Within strained cells' stresses (r2SCAN+rVV10), trigonal PoSe2 (P-3m1) (temperature: 300, bands: hse06, carriers: electrons, doping: 19) is found to have a longitudinal elastic constant c_l (input to AMSET) of 53 GPa.